formula & space group & case & theory & remark & cleavage energy [J/m2] \\
\hline
monoclinic ZrTeSe$_{4}$ & P2/m, monoclinic & two-dimensional structure, thickness 1 layer & SevenNet-0+D3(BJ) (machine-learned potential) & - & 0.33 \\
monoclinic Sn$_{3}$Ti$_{2}$S$_{6}$Se$_{4}$ & C2/m, monoclinic & two-dimensional structure, thickness 1 layer & r2SCAN+D3(BJ) & - & 0.31 \\
rhombohedral InYSe$_{3}$ & R3m, rhombohedral & two-dimensional structure, 3-layer & PET-MAD-S 1.6+D3(BJ) (machine-learned potential) & - & 0.50 \\
InSb2Te4 & R-3m & sheet, 1 layer & rev-vdW-DF2 & doubtful: two programs disagree under rev-vdW-DF2 & 0.45 \\
tetragonal SiSe$_{2}$ (silicon diselenide) & P$\bar{4}$m2, tetragonal & two-dimensional structure, 3-layer & rVV10 & - & 0.36 \\
alpha-zirconium diiodide & - & two-dimensional structure, 4-layer & PET-MAD-S 1.6+D3(BJ) (machine-learned potential) & - & 0.29 \\
monoclinic Sn$_{3}$TaS$_{4}$Se$_{4}$ & Pm, monoclinic & two-dimensional structure, 3-layer & r2SCAN+D3(BJ) & - & 0.32 \\
orthorhombic ReMoS$_{4}$ & Pmmn, orthorhombic & two-dimensional structure, 2-layer & rev-vdW-DF2 & - & 0.43 \\
trigonal AgScP$_{2}$Se$_{6}$ & P$\bar{3}$1c, trigonal & two-dimensional structure, 4-layer & MACE-MPA-0+D3(BJ) (machine-learned potential) & - & 0.40 \\
orthorhombic HBiSe$_{2}$O$_{6}$ & Cmc2$_{1}$, orthorhombic & two-dimensional structure, thickness 1 layer & SevenNet-l3i5+D3(BJ) (machine-learned potential) & - & 0.15 \\
orthorhombic GeSSe & Pmm2, orthorhombic & two-dimensional structure, thickness 1 layer & r2SCAN+D3(BJ) & - & 0.27 \\
monoclinic ordered PtSe$_{1.5}$Te$_{0.5}$ & Pm, monoclinic & two-dimensional structure, thickness 1 layer & r2SCAN+D3(BJ) & - & 0.45 \\